{"compound": "C6H9AsO6", "space_group": "No. 161", "method": "r2SCAN+rVV10", "formation enthalpy [eV per atom]": -0.66}
{"compound": "SrCd2P2", "space_group": "No. 164", "method": "r2SCAN meta-GGA", "formation enthalpy [eV per atom]": -0.75}
{"compound": "Y2MnAl3", "space_group": "P63/mmc", "method": "r2SCAN meta-GGA", "formation enthalpy [eV per atom]": -0.51}
{"compound": "Sr2Zn3Sn5", "space_group": "No. 72", "method": "r2SCAN meta-GGA", "formation enthalpy [eV per atom]": -0.33}
{"compound": "LaVO4", "space_group": "No. 88", "system": "started as C2/c", "method": "r2SCAN meta-GGA", "formation enthalpy [eV per atom]": -3.32}
{"compound": "GaAl3P2As2", "space_group": "Amm2", "method": "HSE06 hybrid DFT", "formation enthalpy [eV per atom]": -0.62}
{"compound": "Ag5F4Cl", "space_group": "No. 87", "method": "PET-MAD-S 1.6 (machine-learned potential)", "formation enthalpy [eV per atom]": -1.07}
{"compound": "C10H6CuN4NiS4", "space_group": "P42/mmc", "method": "r2SCAN+rVV10", "formation enthalpy [eV per atom]": 0.12}
{"compound": "V2ReSi", "space_group": "No. 40", "method": "r2SCAN meta-GGA", "formation enthalpy [eV per atom]": -0.59}
{"compound": "Pb4GeSn3", "space_group": "P2", "method": "HSE06 hybrid DFT", "formation enthalpy [eV per atom]": 0.18}
{"compound": "Ba8Ca3Nb5O24", "space_group": "No. 139", "method": "r2SCAN meta-GGA", "formation enthalpy [eV per atom]": -3.17}
{"compound": "Rb3K3Bi2", "space_group": "No. 156", "method": "r2SCAN+rVV10", "formation enthalpy [eV per atom]": -0.48}